With a study of an altermagnet's splitting in HSE06 (with r2SCAN+U+rVV10's k-mesh correction), we obtain for Mn(OH)Cl in Pmn21 (remark: from a coarse k-mesh) a mean AM spin splitting at the HSE06 level of 0.065 eV.
With a study of an altermagnet's splitting in HSE06 (with r2SCAN+U's k-mesh correction), we obtain for Mn₂SnCl₆ (manganese tin chloride) in Pnnm, no. 58 a mean AM spin splitting at the HSE06 level of 0.059 eV.
With a test of r2SCAN+U's magnetic order (no splitting calculated), we obtain for F3 Fe1 N1 in P4/mmm, no. 123 a mean AM spin splitting at the HSE06 level of 0.000 eV.
Calculations on NiO(OH) in Cm with a test of r2SCAN+U's magnetic order (no splitting calculated) yield a mean AM spin splitting at the HSE06 level of 0.000 eV.
With a study of an altermagnet's splitting in HSE06 (with r2SCAN+U's k-mesh correction), we obtain for Mg₄Co₂TiO₈ (magnesium cobalt titanium oxide) in I4/mmm, no. 139 (remark: from a coarse k-mesh) a mean AM spin splitting at the HSE06 level of 0.056 eV.
With a study of an altermagnet's splitting in HSE06 (with r2SCAN+U's k-mesh correction), we obtain for Cl1 Fe2 O4 P1 in Fddd, no. 70 a mean AM spin splitting at the HSE06 level of 0.230 eV.